According to r²SCAN, the point defect Cd_Mo in D019 MoCo3 [P63/mmc] (1 in 6) has a density of electronic states g(E) within roughly 0.4 eV on either side of the Fermi level of 0.884 states/eV per atom, a spin polarization around the Fermi energy of -26.71 %, a total spin magnetic moment of the cell of 16.06 μ_B and a highest spin moment of any atom of 1.375 μ_B.